Calculated properties

Compound  Space group  System  Method  Remark  Result
Hf2Ti2O  P4/mmm  -  BEEF-vdW  -  lowest zone-centre optic mode frequency (negative when imaginary) 126.6 1/cm
Ca2(CN2)F2  No. 164  -  GW (G₀W₀@r2SCAN)  -  computed band gap E_g 6.8 eV
4H-SiC  P63mc  +3.6% shear strain between [1-100] and [0001]  MACE-MPA-0 (machine-learned potential)  -  elastic strain energy 5.786 meV per atom; shear component of the stress tensor 4.876 GPa
francium osmium bromide (Fr2OsBr6)  No. 225  -  r2SCAN+rVV10  -  formation energy per atom -1.1 eV per atom
strontium lutetium copper sulfide (SrLuCuS3)  No. 63  copper monovacancy (VCu)  r2SCAN with HSE06 band edges  -  charge-state transition level (0/−1) referenced to the VBM 0.05 eV; charge-state transition level (0/−1) under the CBM 2.22 eV
aluminum selenide (Al2Se3)  No. 9  at 600 K  r2SCAN  -  lattice thermal conductivity κ_L of an individual 100 nm crystallite along the a axis 1.6 W/mK; κ_L along b in a single 100 nm grain 1.3 W/mK; lattice thermal conductivity along the c axis within a single 100 nm grain 2.2 W/mK
Ti4Nb4Ru  Fmmm  -  r2SCAN  -  Ti-3d N(E_F) per eV per Ti atom 1.37; Nb-4d N(E_F) per eV per Nb atom 0.90; Ru-4d N(E_F) per eV per Ru atom 0.27
Rb2WBr2I4  No. 139  -  SevenNet-l3i5 (machine-learned potential)  without LO-TO splitting  top zone-centre optical mode 208 1/cm
rubidium tungsten fluoride (Rb3WF7)  No. 127  -  r2SCAN+U  -  formation energy per atom -2.9 eV per atom
intermetallic Y2IrRh  No. 225  substitutional platinum impurity at the iridium site (PtIr), 1 in 8  r2SCAN+SOC  -  N(E) within ~0.4 eV of E_F 0.382 states/eV per atom
copper manganese tin sulfide (CuMnSnS4)  No. 74  at 300 K  r2SCAN  -  median mean free path Λ of thermal energy carriers 91 nm; κ-weighted median phonon speed 2.9 km s⁻¹; median heat-carrier lifetime 28 ps
GaBAs2  No. 156  +1.2% biaxial strain in the (0001) plane  PBEsol  -  lowest zone-centre optic mode frequency (negative when imaginary) 75.26 1/cm; lattice thermal conductivity at room temperature, averaged over x, y and z 39.29 W/mK; in-plane (⊥ c) lattice thermal conductivity at room temperature 42.06 W/mK; lattice thermal conductivity in the c direction at room temperature 33.74 W/mK; isotropic average of the lattice thermal conductivity tensor at room temperature in the absence of isotopic disorder 40.33 W/mK
Fd-3m HfW2(110) on F-43m AlSb(110)  -  -  r2SCAN+rVV10  this method failed a lab check: work of separation  interfacial work of separation 2.98 J/m²
Tl2AcSbS4  No. 74  -  r2SCAN+rVV10  -  d_NN(Sb–S) 2.79 Å; d_NN(Ac–S) 2.96 Å; d_NN(Tl–S) 3.13 Å
titanium iron cobalt silicide (Ti2FeCoSi)  No. 129  -  r2SCAN  -  cell volume per atom 13 Å³ per atom
C13H17BrO3  No. 4  -  r2SCAN+rVV10  -  hole effective mass m_h* at 20° from [100] 3.0 m₀; hole effective mass along b 3.8 m₀; m_h* (20° from c*) 7.7 m₀
ordered Hf0.25Zr0.75P  No. 164  P-3m1 order with 20% unlike pairs  PET-OMAD-S (machine-learned potential)  -  v_t (polycrystal) 3.324 km s⁻¹; Debye temperature from elastic constants 420.6 K
potassium sodium beryllium oxide (K2Na4Be2O5)  No. 136  substitutional aluminum impurity at the beryllium site (AlBe)  r2SCAN with HSE06 band edges  -  ZPL (h⁺ capture at q = 0) 3.02 eV; relaxation energy E_rel (hole capture, initial charge 0) 1.34 eV; mean phonon energy of the q → q + 1 hole-capture transition with q = 0 56 meV; Huang–Rhys factor S (lower bound, hole capture, q = 0) 23.8; classical barrier for nonradiative hole capture in charge state 0 0.53 eV; E_em (radiative h⁺ capture, initial charge 0) 1.68 eV
In8Tc(PF6)7F6(11-1) surface  No. 1  -  r2SCAN  perhaps lowered by a distortion  E_surf 0.1 J/m²
MAX-phase Cr2GaN  -  double counting: fixed, bands: pbesol, kelvin: 600  PBEsol+DMFT at 600 K with a fixed double counting  -  magnetic-ion contribution to the states at the poorer edge of the DMFT gap (0 if there is no gap or a wide band sets it) 0.00 %
tantalum gold zinc carbide (Ta4AuZnC2)  No. 187  -  r2SCAN  -  d_NN(Ta–C) 2.17 Å; d_NN(Ta–Zn) 2.83 Å; d_NN(Ta–Au) 2.89 Å
Ba3As5PN8O6  P1  -  PBEsol  doubtful: the cell isn't fully relaxed  formation energy per atom -1.0 eV per atom
NiSiSe  No. 29  -  DD-r2SCANH with spin-orbit coupling  -  DD-r²SCANH E_g(min. direct) − E_g(fundamental) 0.39 eV
intermetallic La4Ni3Au  No. 25  -  r2SCAN  -  cell volume per atom 24 Å³ per atom
Ga2GeO4  Ama2  (100) surface, ending in half a plane of GeO over O  r2SCAN  -  offset of occupied surface levels above the VB edge 0.11 eV; onset of empty surface states below the bulk CB edge 0.29 eV; scalar surface stress ½ Tr f (positive if tensile) 0.3 N/m
1T-VSe2  -  substitutional aluminum impurity at the vanadium site (Al_V), 1 in 9  rVV10  -  N(E) within ~0.4 eV of E_F 0.713 states/eV per atom; spin polarisation in the vicinity of the Fermi level 5.50 %; total magnetic moment per cell 0.443 μ_B; largest on-site spin moment 0.311 μ_B
Sr2Zn3In4Al  P-4m2  -  r2SCAN  -  zinc 3d occupation number per atom 10; centre of gravity of the occupied Zn 3d states with respect to the Fermi energy -7.51 eV; indium 5s occupation number per atom 1.4; centre of gravity of the occupied In 5s states with respect to the Fermi energy -5.70 eV; indium 5p occupation number per atom 2.9; centre of gravity of the occupied In 5p states with respect to the Fermi energy -2.49 eV
PtAu  R-3m  -  optB88-vdW  -  N(E) within ~0.2 eV of E_F 0.626 states/eV per atom; average electron speed at the Fermi level 6.152 10⁵ m/s
Ba2Ca3Al5Si5  P-6m2  -  r2SCAN  -  barium 5p occupation number per atom 6.0; centre of gravity of the occupied Ba 5p states with respect to the Fermi energy -13.84 eV; aluminum 3p occupation number per atom 2.5; centre of gravity of the occupied Al 3p states with respect to the Fermi energy -3.35 eV; silicon 3p occupation number per atom 3.5; centre of gravity of the occupied Si 3p states with respect to the Fermi energy -2.90 eV
Zr2InC MAX phase  P63/mmc  -  PBEsol  -  formation energy per atom -0.8 eV per atom
intermetallic Y2Rh2In3  No. 12  -  r2SCAN  -  interband ε_2 at 3 eV 13; interband ε_2 at 5 eV 8.1
CrPdAu6  P4/mmm  -  r2SCAN  -  shear modulus 26.1 GPa; E 74.1 GPa; Poisson's ratio 0.42; mass density 16.4 g/cc; bulk modulus 148 GPa; universal anisotropy index A^U 0.80